First-principles data

Formula; Symmetry; Case; Theory; Remark; Result
tetragonal EuNi2Si2; I4/mmm; -; r²SCAN; -; volume 16 Å³ per atom
rhombohedral nickel stannate; R-3; -2.25% uniaxial strain along [11-20], other dimensions held; r²SCAN; -; "maximum atom-resolved spin moment 1.685 Bohr magnetons; E_strain 5.795 meV per atom; uniaxial stress σ (positive in tension) -7.532 GPa"
tetragonal ZrNbV2Ge2; P4mm; -; HSE; -; volume 16 Å³ per atom
LaZrGa3; Cmcm; -; r²SCAN; -; "CIELAB lightness L* 74; a* value 3; b* coordinate in CIELAB colour space 0.00; C* (CIELAB color) 3"
Lu2MnS4; Fd-3m; at 300 K; r²SCAN; -; "κph 7.8 W/mK; monoisotopic lattice thermal conductivity 7.8 W/mK; lattice thermal conductivity of a polycrystal with 100 nm grains 3.0 W/mK; phonon thermal diffusivity Dph 4.7 mm²/s; CV 1.65 MJ/(m³ K); heat-capacity-weighted anharmonic linewidth (% of frequency) 1.8"
glassy HfSiON (28 at.% Hf, 8.4 at.% Si, 45.2 at.% O and 18.4 at.% N); -; -; r²SCAN+rVV10; "a learned potential made the glass; this method failed its lab check; its conductivities tend to be low"; "kAF (T = 300 K) 0.726 W/mK; thermal diffusivity a (T = 300 K) 0.304 mm²/s"
Co3Se4; C2/m; -; HSE; -; calculated direct gap Eg^dir 0.40 eV
PtSe; P42/mmc; holes; HSE06 + SOC; -; "Seebeck coefficient at 300 K and a carrier concentration of 1e+18 cm⁻³ 597 μV K⁻¹; Seebeck coefficient at 300 K and a carrier concentration of 1e+19 cm⁻³ 400 μV K⁻¹; Seebeck coefficient at 300 K and a carrier concentration of 1e+20 cm⁻³ 208 μV K⁻¹; Seebeck coefficient at 300 K and a carrier concentration of 1e+21 cm⁻³ 71 μV K⁻¹"